Simulation summary

According to r²SCAN, La2Ni3PdGa2 (space group P3m1) has an elastic constant C11 of 161 GPa, an elastic constant C12 of 74.3 GPa, an elastic constant C13 of 59.7 GPa, an elastic constant C33 of 115 GPa, an elastic constant C44 of 22.5 GPa and an elastic constant C14 of 3.3 GPa.
At the r²SCAN level, La3ScO6 (space group R-3) shows an elastic constant C15 of 7.3 GPa.